Simulation summary

With r2SCAN and r2SCAN+rVV10, we obtain for CaLa2Te4 (space group I-42d) a low-frequency dielectric constant of 21.4.
Calculations on Al2AsBP2 (space group I-4m2) with DFT (PBEsol) (remark: doubtful) yield a low-frequency dielectric constant of 12.1.
With r2SCAN+U and HSE06, we obtain for CoF6In (space group P-1) a low-frequency dielectric constant of 7.0.
Calculations on Ga2SeSi (space group I-42d) with DFT (r2SCAN) yield a low-frequency dielectric constant of 14.3.
With DFT (r2SCAN), we obtain for CsTiO6I (space group P312) (-3% biaxial strain in the (0001) plane) a low-frequency dielectric constant of 9.3.
With DFT (PBEsol), we obtain for ordered Cd0.5Hg0.5S (space group C2) (+2.4% biaxial strain parallel to (010), zero out-of-plane strain) (remark: doubtful) a low-frequency dielectric constant of 27.5.
Calculations on S4Sc2Sr (space group I422) with DFT (PBEsol) yield a low-frequency dielectric constant of 13.2.
Calculations on Mg4ZnS2Se3 (space group Imm2) (+0.75% biaxial strain in the (001) plane) with DFT (r2SCAN) yield a low-frequency dielectric constant of 7.1.
Calculations on LaS2 (space group C2/m) (same cell size and shape as LaSe2) with DFT (PBEsol) yield a low-frequency dielectric constant of 23.4.
With r2SCAN+U and HSE06, we obtain for O9P2SrV2 (space group Pnma) a low-frequency dielectric constant of 9.3.
Calculations on CuLaMgP2 (space group P3m1) with DFT (r2SCAN) yield a low-frequency dielectric constant of 20.1.
Calculations on CdNa2S4Sn (space group I-4) with HSEsol yield a low-frequency dielectric constant of 7.0.
Calculations on Cu3O2(AsO4) (space group Cmc21) with r2SCAN and HSE06 yield a low-frequency dielectric constant of 10.2.
Calculations on BeF4H4Mg3 (space group C2) with DFT (PBEsol) yield a low-frequency dielectric constant of 3.4.
With DFT (PBEsol), we obtain for KYS2 (space group R3m) a low-frequency dielectric constant of 12.0.
With DFT (r2SCAN), we obtain for BeGeN2 (space group Pna2_1) a low-frequency dielectric constant of 9.2.
Calculations on CrMgO7P2 (space group C2) with r2SCAN+U and HSE06 yield a low-frequency dielectric constant of 11.7.
With DFT (r2SCAN), we obtain for GeO7Sc2Si (space group Cm) a low-frequency dielectric constant of 10.7.
Calculations on Li2O3Pt (space group C2/m) (pressurized to 5 GPa) with DFT (PBEsol) yield a low-frequency dielectric constant of 15.4.
With r2SCAN and r2SCAN+rVV10, we obtain for GeTe4Zn2 (space group I-42m) a low-frequency dielectric constant of 11.7.
With r2SCAN+rVV10 and HSE06, we obtain for Mn(SeO4)2 (space group C2/m) a low-frequency dielectric constant of 7.5.
With DFT (PBEsol), we obtain for ordered Ta0.5Nb0.5N (space group Imm2) (-3% biaxial strain parallel to (001), zero out-of-plane strain) (remark: doubtful) a low-frequency dielectric constant of 23.0.
With DFT (r2SCAN), we obtain for rhombohedral KNbO3 (space group R3m) a low-frequency dielectric constant of 33.7. As measured, KNbO3 (Amm2) has a static permittivity of 700 (293 K, approximate value).
Calculations on Ga2STe2 (space group Imm2) (at 4 GPa) with DFT (PBEsol) (remark: doubtful) yield a low-frequency dielectric constant of 14.5.
With DFT (r2SCAN), we obtain for B5Ca3La3O15 (space group P6_3mc) a low-frequency dielectric constant of 13.7.
Calculations on AsCa4ClSSe (space group I-4m2) (+1% strain along the [100] axis, no transverse cell relaxation) with DFT (PBEsol) (remark: doubtful) yield a low-frequency dielectric constant of 13.4.
Calculations on AsGaO3 (space group R3m) with r2SCAN+D3(BJ) yield a low-frequency dielectric constant of 9.1.
With DFT (PBEsol), we obtain for O6P2Pd (space group Pmna) a low-frequency dielectric constant of 5.0.
Calculations on wurtzite BeO (+2% strain along the [1-100] axis, no transverse cell relaxation) with DFT (PBEsol) yield a low-frequency dielectric constant of 7.3. In experiments on unstrained BeO (wurtzite, P63mc), the static permittivity is 6.5 (293 K, at 1 MHz).
With DFT (r2SCAN), we obtain for Er2O14S2Te2Zn (space group P-1) a low-frequency dielectric constant of 9.3.
Calculations on H6Li2MgZn (space group R3) with DFT (r2SCAN) yield a low-frequency dielectric constant of 14.0.
With r2SCAN and r2SCAN+rVV10, we obtain for ordered GaSb0.75As0.25 (space group I-42m) a low-frequency dielectric constant of 15.9. Experimentally, GaSb0.75As0.25 (alloy) has a static permittivity of 13.6 (film, 77 K, spectral thermal emittance).